Computed values

We ran DD-r²SCANH with spin-orbit coupling on Ba3PbS4 [Pm-3m] and found that its E_g^dir − E_g (DD-r2SCANH) is 0.00 eV.
When Sc2BC2 [I4/mmm] is calculated with GGA-PBE, the heat of formation is -0.7 eV atom⁻¹.
We ran GGA-PBE on MgZn3O4 [P3m1] (-1% biaxial strain parallel to (0001)) (remark: doubtful) and found that its total (electronic + ionic) dielectric constant is 9.
We ran r²SCAN on EuMg2N2 [P-3m1] and found that its rigidity modulus is 78 GPa and its Young's modulus of elasticity is 188 GPa.
When NbNi5Ga4 [R-3m] is calculated with r²SCAN (remark: the magnetic order is undecided), the net magnetization is 0.0 μ_B/atom.
When cubic perovskite barium ruthenate [Pm-3m] (double counting: following, kelvin: 600) is calculated with PBEsol+DMFT at 600 K, paramagnetic, the charge gap of the paramagnetic DMFT solution is 0.0 eV, the mass renormalisation factor within DMFT is 2.3, the coefficient of the T-linear electronic heat capacity per formula unit in DMFT is 37.0 mJ/(mol K²), the largest PM-state long-lived site magnetic moment along one axis calculated with DMFT is 1.1 μ_B and the largest equal-time local moment ⟨m_z²⟩^(1/2) from dynamical mean-field theory (DMFT) is 1.79 μ_B.
We ran r²SCAN+rVV10 on barium telluride [F-43m] and found that its volumetric mass density is 3.74 g/cm3 and its crystal binding energy relative to isolated atoms is 4.09 eV atom⁻¹. Measurements on BaTe (Fm-3m) find a density of 5.13 g/cm³ (298 K) and a cohesive energy of 3.66 eV per atom (heats of formation).
When KBaBiTeO6 [P4/nmm] is calculated with HSE06, the heat of formation is -1.6 eV atom⁻¹.